GeBiInS4 (I-4m2, No. 119) was studied in PET-OMat-S (machine-learned potential), where its unit cell volume (14 atoms) equals 328.6 Å³.
Within PET-OMat-S (machine-learned potential), InAlAsSb (P222_1, No. 17) is found to have a unit-cell volume of 237.4 Å³ and a number of formula units Z of 2.
CrCl2·2H2O (C2/m, No. 12) was studied in r²SCAN+rVV10, where its conventional cell volume (18 atoms) equals 223.2 Å³.
Within DFT-r2SCAN, MoPt2Ge2Si (Pmc2_1, No. 26) is found to have a volume of the unit cell (Z = 2) of 186.6 Å³.